Calculated properties

Hf2ZrRh4Si4 [Immm] | r²SCAN | Hf 5d contribution to N(EF) in states per eV per Hf atom: 0.46 | Zr 4d contribution to N(EF) in states per eV per Zr atom: 1.03 | Rh 4d contribution to N(EF) in states per eV per Rh atom: 0.46 | Si 3p contribution to N(EF) in states per eV per Si atom: 0.27
Ga4TeSeS2 [P3m1], m/n superlattice, m = 3, n = 3 | r2SCAN+D3(BJ) | harmonic mean of the directional hole effective masses: 0.278 m0
Lu6Ge4O17 [P2/c] | r2SCAN + spin-orbit coupling | r²SCAN bandgap including SOC: 4.03 eV
Ca4BiTe2Br [I4/mmm], (100) surface, 6.3 Å film | HSE | surface electron affinity χ: 2.43 eV
ZrIr2Ni [P4/mmm] | PET-OMat-S (machine-learned potential) (remark: without LO-TO splitting) | highest Γ-point phonon frequency: 219 1/cm
In2AlGa2P4As [Cm] | GGA-PBEsol | average volume per atom: 22.6 Å³/atom
C6H8N2O4 [P21/c] | r2SCAN+rVV10 shifted to the HSE06 gap | refractive index n (λ → ∞): 1.64 | electronic contribution to the dielectric constant: 2.68 | refractive index at 589 nm: 1.66 | zero-frequency electronic birefringence Δn(0): 0.284 | birefringence at a wavelength of 589 nm: 0.307 | reciprocal dispersive power: 36
Im-3m Ta(110) on P21/c Pb2O3(100) | r2SCAN+rVV10 (remark: this method failed a lab check: work of separation) | ideal work of separation: 3.86 J/m2
KNaCu2TeSe [P-3m1], strained +1.8% in shear between [11-20] and [1-100] | HSE | calculated band gap: 0.79 eV
amorphous Si68Sc26Ta6 oxynitride with 27% N | a learned potential | ρ: 3.246 g/cm3 | total atom concentration: 77.426 atoms/nm³ | average cation coordination number: 4.501
CoPtSi [F-43m], neutral antisite silicon on the platinum sublattice (Si_Pt), 24-atom supercell, referenced to the pure elements | LAK (remark: doubtful: it includes the strain energy of another functional's geometry) | defect formation energy: 1.72 eV
C16H28Cl2N4PdS2 [P-1] | r2SCAN+rVV10 | unsigned quadrupole coupling constant (QCC) of Cl: 35.7 MHz | highest pure quadrupole resonance frequency of chlorine: 17.9 MHz
Mn2O(PO4)2 [Pnma] | r2SCAN+U | E above hull: 69 meV/atom | mass density: 3.37 g/cm3
MoRhPt3 [Cm] | r²SCAN | CIE L*: 87 | a* value: 0.00 | CIE 1976 b* coordinate: 0.00 | chroma (C*ab): 1
Sr2CePtO6 [C2/m] | r2SCAN + spin-orbit coupling | spin splitting ΔEVB: 0.00 meV | valence-band spin-splitting coefficient α: 0.00 eV Å | conduction band spin-splitting energy: 0.00 meV | conduction band spin splitting parameter αc: 0.00 eV Å
YAlS3 [Pnma], holes | r2SCAN + spin-orbit coupling | peak τ-scaled power factor σS²/τ at 300 K: 6.5 ×10¹⁰ W/(m K² s) | peak τ-scaled power factor σS²/τ at 600 K: 20 ×10¹⁰ W/(m K² s) | peak τ-scaled power factor σS²/τ at 900 K: 32 ×10¹⁰ W/(m K² s)
BaSrNF [R3m], holes | r2SCAN + spin-orbit coupling (remark: The holes are so heavy that they may hop rather than move in bands, which the calculation assumes) | Seebeck coefficient S at T = 300 K and doping concentration 1e+18 cm⁻³: 852 uV/K | Seebeck coefficient S at T = 300 K and doping concentration 1e+19 cm⁻³: 653 uV/K | Seebeck coefficient S at T = 300 K and doping concentration 1e+20 cm⁻³: 455 uV/K | Seebeck coefficient S at T = 300 K and doping concentration 1e+21 cm⁻³: 257 uV/K
Ba2IrN [P4/mmm] | r2SCAN+rVV10 | volume-normalised absorption cross-section of a small spherical particle in water over 400–700 nm: 25 μm²/μm³ | volume-normalised absorption cross-section of a small spherical particle in water over 700–1350 nm: 9.7 μm²/μm³
BaSrOTe [P4/nmm], m/n superlattice, m = 1, n = 1 | GGA-PBEsol | average volume per atom: 28.7 Å³/atom
Rb2Ni3Se4 [Fddd] | r²SCAN | average electron effective mass: 1.20 m0
KTlGeF6 [P312] | r²SCAN | main component Vzz of the EFG tensor at Ge: 0.54 ×10²¹ V/m² | ηQ(Ge): 0.00 | unsigned quadrupole coupling constant (QCC) of Ge: 2.58 MHz | highest pure quadrupole resonance frequency of germanium: 0.430 MHz | main component Vzz of the EFG tensor at F: 13.7 ×10²¹ V/m² | ηQ(F): 0.10
Hg2(HF2)F3 [Cmcm] | r2SCAN shifted to the HSE06 gap | a-axis refractive index at 589 nm: 1.61 | RI at 589 nm (along b): 1.53 | refractive index for 589 nm light polarised parallel to the c-axis: 1.61
CaIrO4 [P21] | r²SCAN | fractional change in magnetic moment per fractional change in volume: 0.87 | bulk modulus: 113 GPa
Zn(NH3)CO3 [Pna21] | r2SCAN+rVV10 | E above hull: 3 meV/atom | E_coh: 4.38 eV atom⁻¹ | mass density: 2.59 g/cm3